We ran r²SCAN, harmonic on hexagonal Li5Sn (P6/mmm) and found that its ω_upper/ω_lower of the lowest phonon gap (r2SCAN, 1 if none) is 1, its phonon zero-point energy computed with the r2SCAN functional is 44.4 meV per atom and its entropy of lattice vibrations at 298 K at the r2SCAN level is 157.8 J/(mol K).
We ran r²SCAN, harmonic on tetragonal KMgN (P4/nmm) (element: K) and found that its ω_upper/ω_lower of the lowest phonon gap (r2SCAN, 1 if none) is 1, its phonon zero-point energy computed with the r2SCAN functional is 52.2 meV per atom, its entropy of lattice vibrations at 298 K at the r2SCAN level is 72.0 J/(mol K), its C_V(298 K) from r2SCAN harmonic phonons is 62.7 J/(mol K), its centroid of the K-projected phonon DOS calculated with r2SCAN is 127 cm⁻¹ and its square root of the one-axis MSD of potassium atoms at 298 K calculated with the r²SCAN functional is 0.140 Å.
When RhO(OH) (Pmn21) is calculated with r²SCAN+rVV10, harmonic, the ω_upper/ω_lower of the lowest phonon gap (r2SCAN, 1 if none) is 1.05, the phonon zero-point energy computed with the r2SCAN functional is 129.4 meV per atom, the entropy of lattice vibrations at 298 K at the r2SCAN level is 42.8 J/(mol K) and the C_V(298 K) from r2SCAN harmonic phonons is 53.2 J/(mol K).
When K2NaAlF6 (Fm-3m) is calculated with r²SCAN, harmonic, the ω_upper/ω_lower of the lowest phonon gap (r2SCAN, 1 if none) is 1.04, the phonon zero-point energy computed with the r2SCAN functional is 50.4 meV per atom, the entropy of lattice vibrations at 298 K at the r2SCAN level is 254 J/(mol K) and the wavenumber of the octahedral tilting mode at the r2SCAN level (negative when imaginary) is 64 cm⁻¹.
When Ba4Ti3SnO12 (Cm) is calculated with r²SCAN+rVV10, harmonic, the ω_upper/ω_lower of the lowest phonon gap (r2SCAN, 1 if none) is 1.21, the phonon zero-point energy computed with the r2SCAN functional is 58.1 meV per atom and the entropy of lattice vibrations at 298 K at the r2SCAN level is 432 J/(mol K).
We ran r²SCAN, harmonic on KBiF6 (R-3) and found that its ω_upper/ω_lower of the lowest phonon gap (r2SCAN, 1 if none) is 1.11, its phonon zero-point energy computed with the r2SCAN functional is 44.6 meV per atom and its entropy of lattice vibrations at 298 K at the r2SCAN level is 252.0 J/(mol K).
When HfVGe (I4/mmm) (element: Ge) is calculated with r²SCAN, harmonic, the ω_upper/ω_lower of the lowest phonon gap (r2SCAN, 1 if none) is 1, the phonon zero-point energy computed with the r2SCAN functional is 35.8 meV per atom, the entropy of lattice vibrations at 298 K at the r2SCAN level is 89.4 J/(mol K), the C_V(298 K) from r2SCAN harmonic phonons is 69.0 J/(mol K), the centroid of the Ge-projected phonon DOS calculated with r2SCAN is 213 cm⁻¹ and the square root of the one-axis MSD of germanium atoms at 298 K calculated with the r²SCAN functional is 0.059 Å.
When Tl2HgO2 (C2/m) is calculated with r²SCAN+rVV10, harmonic, the ω_upper/ω_lower of the lowest phonon gap (r2SCAN, 1 if none) is 1.53, the phonon zero-point energy computed with the r2SCAN functional is 34.8 meV per atom and the entropy of lattice vibrations at 298 K at the r2SCAN level is 204.5 J/(mol K).